Crystal	Space group	Theory	Remark	Result
Ba9Nb2O24P4	P-3m1	r²SCAN	-	cell volume V (39 atoms) 608.4 Å³
ordered Cd0.625Hg0.375S	P3m1	PET-MAD-S 1.6+D3(BJ) (machine-learned potential)	-	cell volume 404.2 Å³; number of atoms in the cell 16
Ga4Pd3Pt	R3	r²SCAN	-	unit-cell volume (hexagonal axes) 355.0 Å³; number of formula units Z 3
AlNaO6Si2	P-4	r²SCAN	-	volume of the unit cell 284.2 Å³; number of formula units Z 2; volume per atom 14.21 Å³
boron nitride	Fmm2	r²SCAN+rVV10	-	volume of the conventional unit cell (Z = 4) 70.81 Å³; volume per atom 8.852 Å³
Cl5F3Pt2	Cm	GGA-PBEsol	-	volume of the unit cell 380.2 Å³; number of atoms in the cell 20
Ca2H3NO6	P-62m	GGA-PBEsol	-	unit cell volume 114.2 Å³; number of atoms in the cell 12; volume per atom 9.521 Å³
NiRhAs	P4/nmm	GGA-PBE	-	volume of the unit cell 80.58 Å³; number of formula units Z 2; volume per atom 13.43 Å³
CsH7Li4Mg	P6_3mc	r²SCAN	-	cell volume V 313.3 Å³; number of atoms in the cell 26; volume per atom 12.05 Å³
SrCuO2	Cmcm	HSE	-	unit cell volume (16 atoms) 223.0 Å³
calcium azide	Fddd	HSE	-	unit cell volume (Z = 8) 753.2 Å³; volume per atom 13.45 Å³
NiRuSiSn	Pmn2_1	r²SCAN	-	unit cell volume 124.6 Å³; number of atoms in the cell 8; volume per atom 15.58 Å³
hexagonal iron telluride	-	GGA-PBEsol	-	volume of the conventional unit cell (Z = 2) 69.28 Å³
Hf3ScZr2	P-62m	MACE-MPA-0 (machine-learned potential)	-	unit cell volume 136.5 Å³; number of atoms in the cell 6
NaCrO2	R-3m	GGA-PBE	-	conventional cell volume (hexagonal axes, 12 atoms) 151.2 Å³; volume per atom 12.60 Å³
C49 TiSi2	Cmcm	LDA	-	volume of the unit cell (12 atoms) 163.3 Å³; volume per atom 13.61 Å³
ordered PdGe0.5Si0.5	Pmn2_1	PET-MAD-S 1.6 (machine-learned potential)	-	volume of the conventional unit cell (8 atoms) 123.9 Å³
GeIn2Li2Se6	Cc	revPBE	-	cell volume (Z = 4) 1261 Å³
Cs2I6NaRh	Fm-3m	r²SCAN+rVV10	-	unit cell volume 1547 Å³; number of atoms in the cell 40
Br2Cl2ORbV	C2	PET-OMat-S (machine-learned potential)	doubtful: it relaxed to a cell whose proportions differ from the given one's by over 8%	conventional cell volume 467.1 Å³; number of atoms in the cell 14; volume per atom 33.37 Å³
MnS4V	P-1	r²SCAN+rVV10	-	volume of the unit cell (Z = 1) 107.2 Å³; volume per atom 17.87 Å³
ZnW2O6	Pmn21	r²SCAN+U	-	cell volume (18 atoms) 208.8 Å³
BeMgTe3Zn	P3m1	GGA-PBE	-	unit cell volume (Z = 1) 171.9 Å³
InAlSe2	Cm	HSE	-	unit-cell volume 454.1 Å³; number of atoms in the cell 16; volume per atom 28.38 Å³